Simulation summary

chalcopyrite SnZnAs2 was studied in r2SCAN meta-GGA, where its cell volume V (16 atoms) equals 404.8 Å³.
Within PBE+D3(BJ), Al3Ga5Se8 in #156 is found to have a cell volume (16 atoms) of 391.6 Å³ and a volume per atom of 24.47 Å³.
Within HSEsol, CuAu-ordered InAgS2 is found to have a volume of the conventional unit cell of 95.16 Å³, a number of formula units Z of 1 and a volume per atom of 23.79 Å³.
AlWO4 in #65 was studied in r2SCAN meta-GGA, where its cell volume (12 atoms) equals 119.3 Å³.
Within r2SCAN meta-GGA, CaMn3Ge in C2 is found to have a unit cell volume (Z = 12) of 1126 Å³ and a volume per atom of 18.77 Å³.
V2HfO5 in #9 was studied in r2SCAN+U, where its conventional cell volume (Z = 20) equals 1720 Å³.
Zn2NiRh in #139 was studied in DFT (PBEsol), where its cell volume V equals 98.91 Å³ and its number of atoms in the cell equals 8.
Within PET-OMAD-S (machine-learned potential), TaYO4 in #51 is found to have a cell volume of 263.5 Å³ and a number of atoms in the cell of 12.
WMo2TaN2 in #99 was studied in HSE06 hybrid DFT, where its cell volume V equals 71.77 Å³ and its number of formula units Z equals 1.
Within r2SCAN+rVV10, Bi2SeS2 in #62 is found to have a cell volume V of 532.4 Å³ and a number of formula units Z of 4.
Within DFT (PBEsol), Ta2SrBa3O9 in #164 is found to have a unit-cell volume of 230.4 Å³ and a number of atoms in the cell of 15.
C10H34N4Li2O22P4 in #2 was studied in r2SCAN+D3(BJ), where its conventional cell volume (Z = 1) equals 637.1 Å³ and its volume per atom equals 8.383 Å³.